Simulation summary

When cubic TiZrBa2O6 (Fm-3m, cubic) is calculated with HSE06, the calculated smallest direct gap is 3.87 eV.
We ran PBEsol on rhombohedral GaScN2 (R-3m, rhombohedral) and found that its harmonic average of the effective mass of holes over crystal directions is 0.638 m_e, its GH is 103.9 GPa, its E_Hill is 269.2 GPa, its single-crystal elastic constant C11 is 426.8 GPa and its single-crystal elastic constant C12 is 138.2 GPa.
We ran r²SCAN+rVV10 on tetragonal cesium azide and found that its density ρ is 3.46 g/cm³, its decomposition energy ΔEd (compound minus competing phases) is -20 meV atom⁻¹ and its atomization energy per atom is 4.04 eV per atom. In the lab, it shows a density of 3.5 g/cm³ (approximate).
When Ta4Co5As5 (I-4) is calculated with r²SCAN with spin-orbit coupling, the spin splitting at the top of the valence band with the r2SCAN meta-GGA is 1 meV, the r²SCAN spin-splitting energy ΔE at the CBM is 27 meV, the Rashba parameter at the conduction band minimum (r2SCAN) is 0.19 eV Å, the single-axis share of the spin texture at the conduction band minimum in r²SCAN is 93 % and the overall proportion of CBM spin polarization along one axis from r2SCAN is 46 %.
We ran PBE on L11 CuPt (R-3m, rhombohedral) and found that its lowest zone-center optical phonon frequency (negative if imaginary) is 100.7 cm⁻¹.
We ran r2SCAN on cubic CdPtNb6 (Pm-3, cubic) and found that its magnetization M is 0.0 μB/atom.
When 2H-silicon carbide (P63mc, hexagonal) (ε_biax = +1% in the (10-10) plane, all other strains zero) is calculated with GW (G0W0 from PBE), the calculated minimum direct band gap is 4.937 eV. Measurements on unstrained SiC (3C, F-43m) find a smallest direct gap of 6.0 eV (298 K).
We ran r²SCAN+rVV10 on orthorhombic CdMgNa2P2 (Ibam, orthorhombic) and found that its density ρ is 3.18 g/cm³, its decomposition energy ΔEd (compound minus competing phases) is 15 meV atom⁻¹ and its atomization energy per atom is 2.67 eV per atom.